Calculated properties

formula & space group & functional & unit cell volume [Å³] & number of formula units Z & volume per atom [Å³] \\
\hline
Ca$_{2}$Al$_{2}$S$_{2}$Se$_{3}$ & P$\bar{3}$m1 & r²SCAN+D3(BJ) & 220.4 & 1 & 24.49 \\